Crystal & Symmetry & Case & Functional & Result \\
\hline
Al₂CaRh₂(100) & P4/nmm & 4.3 Å thick film & PBEsol+DMFT & largest paramagnetic-state d-shell local moment at long times 0.047 Bohr magnetons; instantaneous d-shell moment (maximum over sites) 1.093 Bohr magnetons; quasi-particle mass in units of the bare band mass 1.060 \\
TaMnS4 & P2/m & - & PBEsol+DMFT & largest paramagnetic-state d-shell local moment at long times 3.440 Bohr magnetons; instantaneous d-shell moment (maximum over sites) 3.637 Bohr magnetons \\
RuTa₆W₅ & Immm & - & PBEsol+DMFT & largest paramagnetic-state d-shell local moment at long times 0.020 Bohr magnetons; instantaneous d-shell moment (maximum over sites) 1.516 Bohr magnetons; quasi-particle mass in units of the bare band mass 1.010 \\
HfCo4Ge3 & I4/mmm & - & PBEsol+DMFT & largest paramagnetic-state d-shell local moment at long times 0.288 Bohr magnetons; instantaneous d-shell moment (maximum over sites) 1.393 Bohr magnetons; quasi-particle mass in units of the bare band mass 1.528 \\
Au₄Cr & C2/m & biaxial ε_∥ = +3%, (001) plane & PBEsol+DMFT & largest paramagnetic-state d-shell local moment at long times 4.381 Bohr magnetons; instantaneous d-shell moment (maximum over sites) 4.459 Bohr magnetons \\
SSeV & P6₃mc & - & PBEsol+DMFT & largest paramagnetic-state d-shell local moment at long times 0.549 Bohr magnetons; instantaneous d-shell moment (maximum over sites) 1.886 Bohr magnetons; quasi-particle mass in units of the bare band mass 1.531 \\
L21 Co₂FeGa & - & antimony substitutional on iron, sublattice concentration 1/8 & PBEsol+DMFT & largest paramagnetic-state d-shell local moment at long times 2.596 Bohr magnetons; instantaneous d-shell moment (maximum over sites) 2.794 Bohr magnetons \\
Ga₅LaRu & P4/mmm & - & PBEsol+DMFT & largest paramagnetic-state d-shell local moment at long times 0.075 Bohr magnetons; instantaneous d-shell moment (maximum over sites) 1.446 Bohr magnetons; quasi-particle mass in units of the bare band mass 1.051 \\
FeHf₂Si & Cmcm & - & PBEsol+DMFT & largest paramagnetic-state d-shell local moment at long times 0.330 Bohr magnetons; instantaneous d-shell moment (maximum over sites) 1.709 Bohr magnetons; quasi-particle mass in units of the bare band mass 1.346 \\
Al₄Fe₃Mn₂ & P3̄m1 & under 12 GPa pressure & PBEsol+DMFT & largest paramagnetic-state d-shell local moment at long times 1.554 Bohr magnetons; instantaneous d-shell moment (maximum over sites) 2.330 Bohr magnetons; quasi-particle mass in units of the bare band mass 2.731 \\
HfCrFeAl & F-43m & Os substituting for Fe, 1 in 8 & PBEsol+DMFT & largest paramagnetic-state d-shell local moment at long times 2.878 Bohr magnetons; instantaneous d-shell moment (maximum over sites) 3.226 Bohr magnetons \\
HfInRhRu & P4/nmm & - & PBEsol+DMFT & largest paramagnetic-state d-shell local moment at long times 0.047 Bohr magnetons; instantaneous d-shell moment (maximum over sites) 1.443 Bohr magnetons; quasi-particle mass in units of the bare band mass 1.086 \\
MoS₆W & C2/m & - & PBEsol+DMFT & largest paramagnetic-state d-shell local moment at long times 0.378 Bohr magnetons; instantaneous d-shell moment (maximum over sites) 1.807 Bohr magnetons; quasi-particle mass in units of the bare band mass 1.140 \\
CuIr₃ & P4/mmm & - & PBEsol+DMFT & largest paramagnetic-state d-shell local moment at long times 0.009 Bohr magnetons; instantaneous d-shell moment (maximum over sites) 0.404 Bohr magnetons; quasi-particle mass in units of the bare band mass 1.001 \\
MnNi₉Pt₂ & P3̄m1 & - & PBEsol+DMFT & largest paramagnetic-state d-shell local moment at long times 3.809 Bohr magnetons; instantaneous d-shell moment (maximum over sites) 3.918 Bohr magnetons \\
RuCrP2 & Pmc21 & (110) surface, 8.1 Å film & PBEsol+DMFT & largest paramagnetic-state d-shell local moment at long times 2.746 Bohr magnetons; instantaneous d-shell moment (maximum over sites) 3.171 Bohr magnetons \\
PdRh & - & (0001)-cut slab, approximately 9 Å in thickness, {0001}-oriented in the parent hexagonal frame, lithium in place of the outermost palladium & PBEsol+DMFT & largest paramagnetic-state d-shell local moment at long times 0.156 Bohr magnetons; instantaneous d-shell moment (maximum over sites) 1.241 Bohr magnetons; quasi-particle mass in units of the bare band mass 1.211 \\
PtSiTi & F4̄3m & under 12 GPa pressure & PBEsol+DMFT & largest paramagnetic-state d-shell local moment at long times 0.000 Bohr magnetons; instantaneous d-shell moment (maximum over sites) 1.577 Bohr magnetons \\
Ti5MnIr6 & Immm & Zr substituting for Ti (next to 8 Ir), 1 in 10 & PBEsol+DMFT & largest paramagnetic-state d-shell local moment at long times 2.588 Bohr magnetons; instantaneous d-shell moment (maximum over sites) 3.059 Bohr magnetons \\
Nb₃Ti₅ & P4/mmm & - & PBEsol+DMFT & largest paramagnetic-state d-shell local moment at long times 0.260 Bohr magnetons; instantaneous d-shell moment (maximum over sites) 1.778 Bohr magnetons; quasi-particle mass in units of the bare band mass 1.207 \\
CrF₆LiSr & P312 & - & PBEsol+DMFT & largest paramagnetic-state d-shell local moment at long times 2.933 Bohr magnetons; instantaneous d-shell moment (maximum over sites) 3.014 Bohr magnetons \\
As₄Ca₃Cu₂Mn₂ & P3̄m1 & zinc substitutional on arsenic (3-fold site), sublattice concentration 1/12 & PBEsol+DMFT & largest paramagnetic-state d-shell local moment at long times 3.836 Bohr magnetons; instantaneous d-shell moment (maximum over sites) 3.938 Bohr magnetons \\
CoRu₅ & P3̄m1 & copper substitutional on cobalt, doped with 12.5% copper & PBEsol+DMFT & largest paramagnetic-state d-shell local moment at long times 0.634 Bohr magnetons; instantaneous d-shell moment (maximum over sites) 1.616 Bohr magnetons \\